Calculated properties

Q: What does r2SCAN+rVV10 give for monoclinic S4SeTe2Y4 (C2/m, no. 12)?
A: The electrons per atom (filled shells, Y 4d) is 1.8, the electrons per atom (filled shells, Te 5s) is 1.8, the band centre from the valence band top (filled shells, Te 5s) is -10.36 eV, the electrons per atom (filled shells, Te 5p) is 4.2, the band centre from the valence band top (filled shells, Te 5p) is -2.00 eV and the electrons per atom (filled shells, Se 4p) is 4.8.

Task: estimate the HSE06 result for a B-site vacancy in tetragonal B24CMg2 (P-4n2, no. 118) (crystallographic site 8i, (x, y, z) = (0.08, 0.33, 0.6)).
Answer: transition level above valence band (+1/0) 0.35 eV, transition level below conduction band (+1/0) 3.04 eV, transition level above valence band (0/-1) 0.91 eV, transition level below conduction band (0/-1) 2.48 eV, transition level above valence band (-1/-2) 1.78 eV and transition level below conduction band (-1/-2) 1.61 eV

Q: What does r2SCAN give for monoclinic CuPd4Ta (C2/m, no. 12)?
A: The field gradient Vzz (Ta) is 8.17 ×10²¹ V/m², the field gradient's asymmetry (Ta) is 0.89, the quadrupole coupling size (Ta) is 626 MHz, the highest NQR line (Ta) is 123 MHz, the field gradient Vzz (Cu) is 4.36 ×10²¹ V/m² and the field gradient's asymmetry (Cu) is 0.23.

Task: estimate the r2SCAN result for orthorhombic CPV3 (Pnma, no. 62).
Answer: volume 11.1 Å³/atom

Task: estimate the HSE06 result for tetragonal CoCuPt (P4/nmm, no. 129) (remark: without LO-TO splitting).
Answer: top optical phonon 274 cm-1

Q: What does r2SCAN+rVV10 give for rhombohedral CdS (cadmium sulphide) (R3m, no. 160) (-1.5% axial strain in the [1-100] direction)?
A: The calculated band gap is 1.49 eV.
As measured, unstrained CdS (hexagonal, P63mc) has a band gap of 2.42 eV.

Task: estimate the r2SCAN+rVV10 result for monoclinic C14H12MnN2O6 (P2_1/c, no. 14).
Answer: energy above hull 212 meV/atom, cohesive energy 5.16 eV/atom and density 1.72 g/cm³

Task: estimate the r2SCAN+rVV10 with HSE06 band edges result for substitutional Cl on the S site in triclinic P4Pr3Rb3S16 (P-1, no. 2) (crystallographic site 2i, (x, y, z) = (0.27, 0.08, 0.7)) (remark: 4f levels left out).
Answer: transition level above valence band (+1/0) 1.56 eV, transition level below conduction band (+1/0) 1.71 eV, transition level above valence band (0/-1) 1.63 eV and transition level below conduction band (0/-1) 1.64 eV